Computed values

At the HSE06 hybrid DFT level, In$_{4}$AsP$_{3}$S$_{4}$ (Cm, monoclinic) (remark: doubtful: it includes the strain energy of another functional's geometry) shows an excess enthalpy over a mechanical mixture of P21/m InAsS and P21/m InPS of -3.074 meV/atom.